Compound & Symmetry & Theory & Result \\
\hline
Ba6Bi2NS & Fm-3m & r²SCAN+rVV10 & nearest-neighbour Ba–N distance 2.70 Å; nearest-neighbour Ba–S distance 3.01 Å; nearest-neighbour Ba–Bi distance 4.04 Å \\
LiCo(PO₄)F & P1̄ & r²SCAN+U & nearest-neighbour P–O distance 1.53 Å; nearest-neighbour Co–O distance 1.87 Å; nearest-neighbour Li–F distance 1.88 Å \\
Sr₄In₃Al & Pmm2 & r2SCAN & nearest-neighbour In–Al distance 2.95 Å; shortest In–In distance 3.03 Å; nearest-neighbour Sr–In distance 3.45 Å; nearest-neighbour Sr–Al distance 3.47 Å \\
La₅Ga₂Te & I4/mcm & r2SCAN & nearest-neighbour La–Ga distance 3.07 Å; nearest-neighbour La–Te distance 3.34 Å \\